| Crystal | Symmetry | Method | Result |
|---|---|---|---|
| Ti₄AuAg | P4/mmm | HSE06 | volume of the unit cell (6 atoms) 102.0 Å³ |
| wolframite-type zinc molybdate | - | r2SCAN | volume of the unit cell 130.8 Å³; number of formula units Z 2; volume per atom 10.90 Å³ |
| NaAg₂TlSe₂ | P3̄m1 | HSE06 | volume of the unit cell (Z = 1) 149.9 Å³ |
| La₃TiAl₂O₉ | Cmmm | PBEsol | volume of the unit cell (Z = 2) 334.9 Å³ |
| Y₂ScH₃I₆ | Cm | rVV10 | volume of the unit cell 622.8 Å³; number of atoms in the cell 24; volume per atom 25.95 Å³ |
| Y₃MgRuIr₂Zn₂ | Amm2 | r2SCAN | volume of the unit cell 347.6 Å³; number of atoms in the cell 18 |
| La₂CuTiSe₆ | Fm3̄m | PBEsol | volume of the unit cell (40 atoms) 916.4 Å³ |
| Zn₆S₅Te | C2 | r2SCAN | volume of the unit cell 501.6 Å³; number of formula units Z 2 |
| SrBi₂ZrO₆ | R3 | HSE06 | volume of the unit cell (hexagonal axes) 482.9 Å³; number of formula units Z 3 |
| Mg2Ga2WO4(OH)2Se2 | P3m1 | r²SCAN+rVV10 | volume of the unit cell 181.6 Å³; number of formula units Z 1 |
| Ba₅Ge₃ | I4/mcm | r2SCAN | volume of the unit cell (32 atoms) 1221 Å³ |
| Sc₃As₂Se | Immm | PET-OMAD-S (machine-learned potential) | volume of the unit cell (12 atoms) 237.2 Å³; volume per atom 19.77 Å³ |
| CSi3 | P3m1 | MACE-MPA-0 (machine-learned potential) | volume of the unit cell (Z = 1) 58.31 Å³ |
| niobium monosulfide | I4₁md | HSE06 | volume of the unit cell 121.9 Å³; number of formula units Z 4 |
| Ba₂NiPdSb₂ | P6̄m2 | r²SCAN+rVV10 | volume of the unit cell 172.9 Å³; number of atoms in the cell 6; volume per atom 28.81 Å³ |
| Nb₂OTe₂ | I4/mmm | r²SCAN+rVV10 | volume of the unit cell (Z = 2) 234.7 Å³; volume per atom 23.47 Å³ |